Simulation summary

Formula; Symmetry; Theory; Result
fluorite-type AuIn2; -; optB88-vdW; unit-cell volume (12 atoms) 302.3 Å³
RhBi3; Pnma; r2SCAN+D4; "unit-cell volume 433.4 Å³; number of atoms in the cell 16"
copper gallium aluminum oxide (Cu2GaAlO4); Pmma; r2SCAN; "unit-cell volume 166.4 Å³; number of formula units Z 2; volume per atom 10.40 Å³"
ordered In0.5Ga0.5N; P-4m2; PBEsol; "unit-cell volume (4 atoms) 53.25 Å³; volume per atom 13.31 Å³"
anti-CdI2-type dititanium oxide; P-3m1; GFN1-xTB (tight binding); "unit-cell volume 37.58 Å³; number of formula units Z 1"
NbVW2S7Se; Pm; GFN1-xTB (tight binding); "unit-cell volume 197.2 Å³; number of atoms in the cell 12"
Mg2GeO4 (magnesium orthogermanate); Imma; r2SCAN+D3(BJ); unit-cell volume (Z = 8) 567.5 Å³
lanthanum cobalt silicide (LaCoSi2); Cmcm; r2SCAN; "unit-cell volume 287.2 Å³; number of formula units Z 4"
sodium lithium aluminum hydride (NaLi2AlH6); R3; r2SCAN; unit-cell volume (hexagonal axes, 30 atoms) 284.1 Å³
alpha-lithium iodate; -; PET-OMAD-S (machine-learned potential); "unit-cell volume (Z = 2) 126.3 Å³; volume per atom 12.63 Å³"
hafnium tin oxide (Hf3SnO8); Pmm2; PET-OMAD-S (machine-learned potential); "unit-cell volume 132.8 Å³; number of formula units Z 1; volume per atom 11.07 Å³"
LiZnAsO4; I-4; PET-OMat-S (machine-learned potential); "unit-cell volume 188.2 Å³; number of atoms in the cell 14"